First-principles data

## BeGeP2 (I-42d), temperature: 300, carriers: holes, doping: 19
AMSET in r²SCAN with spin-orbit coupling results
mobility of holes at 300 K by AMSET: 461 cm²/(V s)
Seebeck coefficient with 10¹⁹ holes per cm³ at 300 K by AMSET: 318 μV/K
peak power factor with holes at 300 K by AMSET: 44.1 μW/(cm K²)